{"compound": "Ti8C3N4", "space_group": "I4/mmm, tetragonal", "method": "r2SCAN meta-GGA", "mass per unit volume [g/cm³]": 5.08, "formation energy with respect to competing phases [meV atom⁻¹]": 15, "cohesive energy (E_coh) [eV/atom]": 6.81, "density of states at the Fermi level [per eV per atom]": 0.25}
{"compound": "ZnIn2SeS3", "space_group": "P1, triclinic", "system": "CB electrons", "method": "r²SCAN+SOC", "thermopower S with 1e+18 carriers/cm³ at 600 K [μV K⁻¹]": -382, "thermopower S with 1e+19 carriers/cm³ at 600 K [μV K⁻¹]": -194, "thermopower S with 1e+20 carriers/cm³ at 600 K [μV K⁻¹]": -64}
{"compound": "ordered Ga0.2Al0.8Sb", "space_group": "Imm2, orthorhombic", "method": "r²SCAN+rVV10 shifted to the HSE06 gap", "a-axis refractive index at 589 nm": 3.89, "refractive index n_b at 589 nm": 3.85, "refractive index along the c axis at 589 nm": 3.86}
{"compound": "(100) LaRhPdP2 surface", "space_group": "P4/nmm, tetragonal", "system": "slab thickness = 6.3 Å", "method": "DFT-LDA", "electron work function [eV]": 4.3}